At the r2SCAN+D3(BJ) level, AgAsCO (P21/m) shows a hole effective mass (harmonic mean over directions) of 0.479 mₑ.
At the rVV10 level, C8O4Te2 (Pnnm) shows a mean atomic volume of 16.0 Å^3/atom.
At the DFT (r2SCAN) level, FeZnGe (Pmmm, No. 47) shows a N(EF) of 0.35 per eV per atom.
According to hybrid DFT (HSE06), Cs3Cd2SnCl9 (P-3m1) has a calculated electronic band gap of 2.29 eV.